Compound  Space group  Theory  Mean polar LO phonon energy [meV]
BaMg₂O₃  Immm, No. 71  DFT-r2SCAN  56
Zn₂SnSiN₄  Pmn2₁, No. 31  DFT-r2SCAN  81
MgZnS₂  Cm, No. 8  DFT-r2SCAN  47
Rh₂S₃ (rhodium(III) sulfide)  R3̄c, No. 167  DFT-r2SCAN  40
ThTe3  P21/m  r²SCAN+rVV10 and r²SCAN  15
La4N2S3  Pnnm  DFT-r2SCAN  45
CaYCuS3  Cmcm  DFT-r2SCAN  36
Sr₂Zn₃As₂O₂  I4/mmm, No. 139  DFT-r2SCAN  31
SrMgH₄  Cmc2₁, No. 36  DFT-r2SCAN  95
ZrSnTe₄  Cmc2₁, No. 36  r²SCAN+rVV10 and r²SCAN  15